[DFT (PBEsol)] SnSiC2 [P3m1]: cell volume = 104.6 Å³, number of formula units Z = 2, volume per atom = 13.07 Å³
[DFT (r2SCAN)] MgZn3S4 [Amm2]: unit-cell volume = 341.0 Å³, number of formula units Z = 2, volume per atom = 21.32 Å³
[HSE03] NaAgGaBO4 [I-4]: volume of the unit cell (Z = 2) = 176.0 Å³
[DFT (PBEsol)] BaAl2HfO6 [R32]: volume of the unit cell (hexagonal axes, Z = 3) = 324.6 Å³
[PBE+U] CaFe2Ta2O9 [Cmc21]: unit cell volume = 730.8 Å³, number of formula units Z = 4
[OFR2] ScInPbBr6 [P312]: unit cell volume = 312.1 Å³, number of formula units Z = 1
[vdW-DF3-opt2] Ir3Si [I4/mcm]: volume of the unit cell = 221.6 Å³, number of atoms in the cell = 16
[DFT (r2SCAN)] Zr4TaN4 [I4/m]: unit cell volume = 232.9 Å³, number of formula units Z = 2, volume per atom = 12.94 Å³